DFT results

Mn2ZrGe2 (space group No. 139) by DFT-LDA -> magnetization M 0.91 μB per atom
amorphous Ta40Si39Hf21 oxide by r2SCAN meta-GGA (remark: a learned potential made the glass) -> static relative permittivity 9.810
Ge3TeSe8 (space group No. 166) by r2SCAN+rVV10 (remark: without LO-TO splitting) -> highest Γ-point phonon frequency 280 cm-1
Zr6CoSn2 (space group P-62m), Sc substituting for Zr (13-fold site), 1 in 18 by r2SCAN+SOC (remark: doubtful: it includes the strain energy of another functional's geometry) -> ΔE_sub -0.02 eV
CdSn3Te4 (space group No. 221) by DFT (PBEsol) -> compression modulus 50 GPa
Ca3P2F (space group C2/c) by HSE06 hybrid DFT -> calculated bandgap 1.95 eV
Ru4Mo3 (space group I4/mmm), on the lattice of W4Mo3 by r2SCAN meta-GGA (remark: doubtful) -> DOS within ~0.2 eV of EF 1.101 states/eV per atom
ε-Ti2N (space group P42/mnm), +2.4% biaxial strain in the (100) plane by PET-OMAD-S (machine-learned potential) -> strain energy 12.35 meV/atom, avg. in-plane stress (+ = tension) 8.865 GPa
K2LiCoCl6 (space group No. 164) by r2SCAN+U+rVV10 -> avg. Bader vol. (K) 21.7 Å3, avg. Bader vol. (Li) 3.3 Å3, avg. Bader vol. (Co) 8.6 Å3, avg. Bader vol. (Cl) 28.8 Å3
Ba3Bi2(PO4)4 (space group No. 15), Cl(O), on the 8f position with (x, y, z) = (0.07, 0.09, 0.05) by HSE06 hybrid DFT -> ε(+/−) − Ev 4.09 eV, Ec − ε(+/−) 1.44 eV
Fm-3m NbC(100) on Fm-3m MgO(100) by r2SCAN+rVV10 -> minimum distance across the interface d_min 2.83 angstrom, interface dipole potential 0.682 eV
Li2Sn(OH)6·2H2O (space group No. 14) by r2SCAN meta-GGA -> energy above hull (E_hull) 0.0 meV/atom, cohesive energy (E_coh) 3.86 eV per atom, mass density 2.61 g/cm3, formation energy per atom including spin-orbit coupling -1.358 eV per atom
EuAl2O(BO3)2 (space group No. 155) by r2SCAN meta-GGA -> n-type DOS effective mass 0.35 m₀, CB effective density of states at 300 K 5.2e+18 cm⁻³, gap to the next-higher conduction band in the same spin channel 1.99 eV, ΔE from CBM to opposite-spin CBM 0.11 eV, splitting between the top valence band and the next same-spin band 0.00 eV
Tl3HSe2O8 (space group C2/m) by r2SCAN meta-GGA -> energy spacing of the two uppermost valence bands 0.20 eV
VGa (space group No. 63), -1.5% (001) biaxial strain by HSE06 hybrid DFT -> lowest ω_opt(Γ) (< 0 if imaginary) -71.89 cm-1
gadolinium ferroborate (space group No. 152) by r2SCAN+U -> splitting between the top valence band and the next same-spin band 0.00 eV
Y3ZnIn2 (space group No. 164) by r2SCAN meta-GGA -> modulus of rigidity (G) 31.7 GPa, Young's modulus (Y) 81.5 GPa, Poisson coefficient 0.29, mass density 6.15 g/cm3, modulus of hydrostatic compression 64.0 GPa, A^U 2.4
TiV3Cr8 (space group P-4m2) by PET-OMat-S (machine-learned potential) -> compression modulus 204 GPa
ZrNbHgC (space group No. 164) by r2SCAN meta-GGA -> magnetization M 0.00 μB per atom
low clinoferrosilite (iron(II) metasilicate) by HSE06 hybrid DFT -> size of the largest magnetic moment inside any iron atomic sphere 3.49 μB
Pb2TmSbO6 (space group No. 148) by r2SCAN shifted to the HSE06 gap -> long-wavelength index of refraction 2.25, electronic dielectric constant 5.05, RI at 589 nm 2.32, birefringence in the long-wavelength limit 0.001, double refraction for 589 nm light 0.001, Abbe number 22
CdI2-type silicon(IV) sulfide, two-dimensional structure, 1L by rVV10 -> energy of cleavage 0.36 J/m2
Mg3RhCu2 (space group No. 164) by PET-OMat-S (machine-learned potential) -> compression modulus 84 GPa
tetragonal dimagnesium titanate, (110) surface, top layer a half-occupied layer of Mg, then MgTiO3, from the bulk band edges by r2SCAN meta-GGA -> valence band maximum below the vacuum level 6.57 eV
strontium tellurate (space group No. 166) by B1WC -> calculated smallest valence-to-conduction band gap at the same k-point 2.541 eV
Pt2CuZn (space group No. 225) by r2SCAN meta-GGA -> volume-specific absorption cross-section σ_abs/V of a small sphere in H₂O (400–700 nm) 18 μm²/μm³, volume-specific absorption cross-section σ_abs/V of a small sphere in H₂O (700–1350 nm) 4.7 μm²/μm³
Sr5Pt4 (space group No. 62) by r2SCAN meta-GGA -> stiffness coefficient c44 23.6 GPa, stiffness coefficient c55 26.2 GPa, stiffness coefficient c66 19.2 GPa
CsErO2 (space group No. 194) by full matrix elements in PBEsol, on HSE06's bands -> hole mobility μh (full matrix elements) 9.7 cm2/V·s
K2CuP (space group Cmcm) by r2SCAN+rVV10 shifted to the HSE06 gap -> refractive index for 589 nm light polarised parallel to the a-axis 2.44, n (E ∥ b, λ = 589 nm) 2.84, c-axis refractive index at 589 nm 3.24
CaTi2S4 (space group No. 2) by r2SCAN meta-GGA -> enthalpy of formation -1.82 eV per atom
CoAu2O5 (space group No. 2) by r2SCAN meta-GGA -> modulus of rigidity (G) 18 GPa, Young's modulus (Y) 49 GPa
a-Ge28.8Al5.5O65.8 by r2SCAN+rVV10 (remark: a learned potential made the glass) -> harmonic heat capacity at 100 K 0.227 J g⁻¹ K⁻¹, harmonic heat capacity at 150 K 0.330 J g⁻¹ K⁻¹, harmonic heat capacity at 200 K 0.411 J g⁻¹ K⁻¹, harmonic heat capacity at 250 K 0.476 J g⁻¹ K⁻¹, harmonic heat capacity at 300 K 0.528 J g⁻¹ K⁻¹, harmonic heat capacity at 400 K 0.601 J g⁻¹ K⁻¹